Computed values

AlCr₃Ta₂ in R3̄m was studied in r2SCAN, where its tantalum electric field gradient (Vzz) equals -1.80 ×10²¹ V/m², its EFG asymmetry (Ta) equals 0.00, its unsigned quadrupole coupling constant (QCC) of Ta equals 138 MHz, its position of the highest-frequency peak in the tantalum NQR spectrum equals 29.5 MHz, its chromium electric field gradient (Vzz) equals 3.00 ×10²¹ V/m² and its EFG asymmetry (Cr) equals 0.12.

Within r2SCAN, RhAl2 in Fm-3m is found to have a density ρ of 5.26 g/cc, an E_hull (compound itself excluded from the hull) of 161 meV atom⁻¹, a cohesion energy of 4.93 eV per atom and a density of states at the Fermi level of 0.47 per eV per atom.